- SnS (Cmc21): r2SCAN and r2SCAN+rVV10 (remark: signs depend on the cell's orientation) linear EO (Pockels) coefficient r33 -14.0 pm/V, linear EO (Pockels) coefficient r13 -11.5 pm/V, linear EO (Pockels) coefficient r51 -9.79 pm/V, linear EO (Pockels) coefficient r23 8.33 pm/V, linear EO (Pockels) coefficient r42 3.93 pm/V
- wurtzite SiC: r2SCAN (remark: signs depend on the cell's orientation) linear EO (Pockels) coefficient r33 0.53 pm/V, linear EO (Pockels) coefficient r51 0.23 pm/V, linear EO (Pockels) coefficient r13 0.09 pm/V
- Al2CO (Pna21): r2SCAN (remark: signs depend on the cell's orientation) linear EO (Pockels) coefficient r33 2.18 pm/V, linear EO (Pockels) coefficient r42 -0.90 pm/V, linear EO (Pockels) coefficient r23 -0.67 pm/V, linear EO (Pockels) coefficient r13 -0.52 pm/V, linear EO (Pockels) coefficient r51 -0.49 pm/V
- Sn(PF6)F (P1): r2SCAN and r2SCAN+rVV10 (remark: signs depend on the cell's orientation) linear EO (Pockels) coefficient r63 0.70 pm/V, linear EO (Pockels) coefficient r22 -0.66 pm/V, linear EO (Pockels) coefficient r23 0.56 pm/V, linear EO (Pockels) coefficient r41 0.54 pm/V, linear EO (Pockels) coefficient r42 0.44 pm/V, linear EO (Pockels) coefficient r62 0.36 pm/V
- Ag2TeSe2S (Cc): r2SCAN and r2SCAN+rVV10 (remark: signs depend on the cell's orientation) linear EO (Pockels) coefficient r33 -19.1 pm/V, linear EO (Pockels) coefficient r31 12.6 pm/V, linear EO (Pockels) coefficient r23 -9.41 pm/V, linear EO (Pockels) coefficient r13 -9.40 pm/V, linear EO (Pockels) coefficient r53 7.81 pm/V, linear EO (Pockels) coefficient r42 -7.24 pm/V
- KZnSb (P-6m2): r2SCAN and r2SCAN+rVV10 (remark: signs depend on the cell's orientation) linear EO (Pockels) coefficient r22 -3.97 pm/V
- Ag2HgSiSeS3 (Cm): r2SCAN (remark: signs depend on the cell's orientation) linear EO (Pockels) coefficient r53 -2.84 pm/V, linear EO (Pockels) coefficient r21 1.08 pm/V, linear EO (Pockels) coefficient r33 -0.14 pm/V, linear EO (Pockels) coefficient r62 -0.06 pm/V
- AgCd2GaS4 (Pmn21): r2SCAN (remark: signs depend on the cell's orientation) linear EO (Pockels) coefficient r33 3.17 pm/V, linear EO (Pockels) coefficient r23 -1.66 pm/V, linear EO (Pockels) coefficient r13 -1.66 pm/V, linear EO (Pockels) coefficient r42 -1.51 pm/V, linear EO (Pockels) coefficient r51 -1.50 pm/V